Simulation summary

Formula & Symmetry & Method & VBM splitting between the two spin channels [eV] & Energy separation between the spin-up and spin-down conduction band minima [eV] & Quasiparticle weight at the valence band maximum & Quasiparticle renormalization factor Z at the CBM \\
\hline
Fe5O7 & Cm & GW (G0W0 from HSE06) & 1.88 & 0.08 & 0.66 & 0.71 \\